First-principles data

r2SCAN + SOC run on Ca1 F1 Sb1 Zn1 in P4/nmm, electrons in the conduction band (remark: The undoped crystal's own electrons and holes change the coefficient by 10 μV/K or more up to 10¹⁸ per cm³ at 600 K and up to 10¹⁹ at 900 K, and the second set's often at heavier doping and lower temperature too. Those values hang on the gap, and on giving electrons and holes the same relaxation time. r2SCAN usually makes a gap too narrow. HSE06 gives these bands a gap of 0.76 eV) finished: highest power factor normalised by the relaxation time at room temperature = 5.2 ×10¹⁰ W/(m K² s), highest power factor normalised by the relaxation time at 600 K = 11 ×10¹⁰ W/(m K² s), highest power factor normalised by the relaxation time at 900 K = 16 ×10¹⁰ W/(m K² s)
r2SCAN+rVV10 run on Tl2AuInBr6 in P1 finished: number of electrons in occupied 6s states per Tl atom = 2.0, occupied Tl 6s band centre relative to the VBM = -3.66 eV, number of electrons in occupied 6p states per Tl atom = 0.8, number of electrons in occupied 5d states per Au atom = 9.6, occupied Au 5d band centre relative to the VBM = -2.55 eV, number of electrons in occupied 5s states per In atom = 0.9
r2SCAN run on Ca8Al in I4/mmm finished: imaginary part of the interband dielectric function at 3 eV = 3.1, imaginary part of the interband dielectric function at 5 eV = 2.2
PET-MAD-S 1.6 (machine-learned potential) run on Cd1 Pb1 Se2 in R-3m, +1% uniaxial strain parallel to [0001] finished: E_strained − E_unstrained = 0.464 meV atom⁻¹, uniaxial stress σ (positive in tension) = 0.573 GPa
r2SCAN run on F5 Rb1 Sn1 in C2/c finished: effective hole mass along a direction 7° from the a axis = 33 m_0
r2SCAN run on Ca2 N1 Pt1 Rh1 in P4/mmm finished: ε′(633 nm) = -10, ε2 at 633 nm = 15
r2SCAN+rVV10 with HSE06 band edges run on O4 P1 Sb1 in P21/m, S_O defect, Wyckoff 2e, fractional coordinates (0.39, 0.25, 0.55), defect formation energy minimized over allowed chemical potentials (remark: further charges may be stable) finished: charge-state +1 formation energy (EF at the VB maximum) = -0.08 eV, charge-state 0 formation energy (EF at the VB maximum) = 1.00 eV
r2SCAN run on YHf2WRe5 in Cmcm finished: net spin moment = 0.00 μ_B/atom
HSE06 run on Li4MnSnW2O12 in P1 finished: max abs(m) in Mn atomic spheres = 2.55 μB
r2SCAN run on Ba2 Ce1 N6 Ta2 in I4/mmm finished: energy above the convex hull = 0.0 meV atom⁻¹, atomization energy per atom = 6.28 eV per atom, ρ_calc = 8.17 g cm⁻³, formation energy E_f calculated with spin–orbit coupling (SOC) = -1.484 eV per atom
r2SCAN run on ordered Sr0.5Ca0.5TiO3 in Cmcm finished: modulus of rigidity = 110 GPa, Young's modulus of elasticity = 276 GPa
rev-vdW-DF2 run on BiScTe3 in R3m finished: mean atomic volume = 32.0 Å3/atom
r2SCAN+U run on Ca2MnPaO6 in P21/c finished: mean Mn spin moment together with the spin it induces in its surroundings = 4 μB
r2SCAN + SOC run on ordered In0.875Ga0.125P in F-43m (remark: The undoped crystal's own electrons and holes change the coefficient by 10 μV/K or more up to 10¹⁸ per cm³ at 900 K, and the second set's often at heavier doping and lower temperature too. Those values hang on the gap, and on giving electrons and holes the same relaxation time. r2SCAN usually makes a gap too narrow. HSE06 gives these bands a gap of 1.42 eV) finished: thermoelectric power of the undoped crystal at 600 K with density-of-states scattering = -832 μV/K, thermoelectric power of the undoped crystal at 900 K with density-of-states scattering = -542 μV/K
r2SCAN run on Cu4 Sc3 Zn2 in C2/m finished: mean atoms-in-molecules (AIM) charge on Sc = 1.54 e, mean atoms-in-molecules (AIM) charge on Cu = -0.88 e, mean atoms-in-molecules (AIM) charge on Zn = -0.56 e
r2SCAN run on La4Ag3O4S4 in I-42m finished: mean atoms-in-molecules (AIM) charge on Ag = 0.35 e, mean atoms-in-molecules (AIM) charge on La = 2.07 e, mean atoms-in-molecules (AIM) charge on O = -1.33 e, mean atoms-in-molecules (AIM) charge on S = -1.00 e
r2SCAN run on Li1 Na3 O5 Tc1 in P-1 finished: hole mass 3° off [110] = 17 m_0, hole mass 7° off [1−10] = 40 m_0
HSE06 run on Bi1 Li2 Rb1 in R3m, fixed RbLi2Sb cell (remark: doubtful) finished: theoretical VBM–CBM gap = 0.43 eV
r2SCAN run on KEu(SO4)2·H2O in P21/c finished: local magnetic moment on Eu = 6.00 μB
r2SCAN run on FeCoPt6 in P4/mmm finished: principal EFG component Vzz at the Fe site = 1.97 ×10²¹ V/m², EFG asymmetry (Fe) = 0.21, principal EFG component Vzz at the Co site = -2.11 ×10²¹ V/m², absolute value of eQV_zz/h at the cobalt nucleus = 21.5 MHz, frequency of the uppermost Co NQR line = 4.38 MHz
r2SCAN run on Sr8Cu8O17 in C2/m finished: average Bader volume of Sr = 15.5 Å3, average Bader volume of Cu = 11.5 Å3, average Bader volume of O = 12.5 Å3
EAM (force field) run on Ag3 Ni1 in P4/nmm finished: polycrystalline shear modulus in the Voigt-Reuss-Hill approximation = 32.42 GPa, Hill-averaged Young's modulus = 88.28 GPa, C11 = 155.7 GPa, C12 = 67.32 GPa, C13 = 97.46 GPa, C33 = 121.3 GPa
r2SCAN+rVV10 run on K2 Mn1 P2 S7 in P-1 finished: average Bader volume of K = 21.6 Å3, average Bader volume of Mn = 10.4 Å3, average Bader volume of P = 10.4 Å3, average Bader volume of S = 30.7 Å3
HSE06 run on Ag1 As1 O5 Pd1 in C2/c finished: theoretical VBM–CBM gap = 0.72 eV